DFT results

Calculations on Zr2IrGe2 [C2/m] with r²SCAN yield a number of electrons in occupied 4p states per Ge atom of 3.0 and a centroid of the occupied Ge 4p PDOS (E$_{F}$ = 0) of -3.66 eV.

Calculations on tetragonal Ru$_{2}$TaSn [I4/mmm] with r²SCAN yield a number of electrons in occupied 5p states per Sn atom of 2.7 and a centroid of the occupied Sn 5p PDOS (E$_{F}$ = 0) of -4.71 eV.

Calculations on monoclinic AgHg(CO$_{3}$)$_{2}$ [C2/c] with r²SCAN yield a number of electrons in occupied 4d states per Ag atom of 9.5, an occupied Ag 4d band center relative to the valence band maximum of -2.55 eV, a number of electrons in occupied 5d states per Hg atom of 9.9, an occupied Hg 5d band center relative to the valence band maximum of -5.08 eV, a number of electrons in occupied 2p states per C atom of 1.4 and an occupied C 2p band center relative to the valence band maximum of -6.62 eV.

Calculations on Ba3Cu2Ga9 [Immm] with r²SCAN yield a number of electrons in occupied 4p states per Ga atom of 2.4 and a centroid of the occupied Ga 4p PDOS (E$_{F}$ = 0) of -3.17 eV.

Calculations on monoclinic Sr$_{4}$Rh$_{2}$Ga$_{3}$ [C2/m] with r²SCAN yield a number of electrons in occupied 4d states per Rh atom of 8.6, a centroid of the occupied Rh 4d PDOS (E$_{F}$ = 0) of -2.32 eV, a number of electrons in occupied 4s states per Ga atom of 1.4, a centroid of the occupied Ga 4s PDOS (E$_{F}$ = 0) of -6.22 eV, a number of electrons in occupied 4p states per Ga atom of 2.6 and a centroid of the occupied Ga 4p PDOS (E$_{F}$ = 0) of -2.14 eV.

Calculations on monoclinic CsDy(C$_{2}$O$_{4}$)(SO$_{4}$)·H$_{2}$O [P2$_{1}$/c] with r²SCAN+rVV10 yield a number of electrons in occupied 2p states per C atom of 1.9, an occupied C 2p band center relative to the valence band maximum of -6.32 eV, a number of electrons in occupied 3p states per S atom of 1.2, an occupied S 3p band center relative to the valence band maximum of -5.91 eV, a number of electrons in occupied 2p states per O atom of 4.8 and an occupied O 2p band center relative to the valence band maximum of -3.00 eV.

With r²SCAN+rVV10, we obtain for monoclinic C$_{5}$H$_{10}$CuO$_{6}$ [P2$_{1}$] a number of electrons in occupied 2p states per O atom of 4.8 and an occupied O 2p band center relative to the valence band maximum of -4.20 eV.

Calculations on CuCm2O4 [I4/mmm] with r²SCAN+U yield a number of electrons in occupied 3d states per Cu atom of 9.3, a centroid of the occupied Cu 3d PDOS (E$_{F}$ = 0) of -4.65 eV, a per-atom curium 6d orbital population (occupied states) of 1.2, a band center ε_6d − E$_{F}$ of occupied Cm states of -3.72 eV, a per-atom curium 5f orbital population (occupied states) of 7.1 and a band center ε_5f − E$_{F}$ of occupied Cm states of -1.33 eV.

Calculations on tetragonal Sr$_{2}$SeF$_{2}$ [I4/mmm] with r²SCAN yield a number of electrons in occupied 4p states per Se atom of 5.4, an occupied Se 4p band center relative to the valence band maximum of -1.15 eV, a number of electrons in occupied 2p states per F atom of 5.8 and an occupied F 2p band center relative to the valence band maximum of -5.20 eV.

Calculations on La2AuAl3 [P63/mmc] with r²SCAN yield a number of electrons in occupied 3p states per Al atom of 2.1 and a centroid of the occupied Al 3p PDOS (E$_{F}$ = 0) of -2.72 eV.

Calculations on tetragonal Cu$_{2}$InAl$_{3}$ [P-4m2] with r²SCAN yield a number of electrons in occupied 3p states per Al atom of 2.2 and a centroid of the occupied Al 3p PDOS (E$_{F}$ = 0) of -3.51 eV.

Calculations on monoclinic TlAgHfSe$_{3}$ [P2$_{1}$/m] with r²SCAN+rVV10 yield a number of electrons in occupied 6s states per Tl atom of 1.9, an occupied Tl 6s band center relative to the valence band maximum of -4.77 eV, a number of electrons in occupied 6p states per Tl atom of 1.0, a number of electrons in occupied 4d states per Ag atom of 9.8, an occupied Ag 4d band center relative to the valence band maximum of -4.31 eV and a number of electrons in occupied 5d states per Hf atom of 2.7.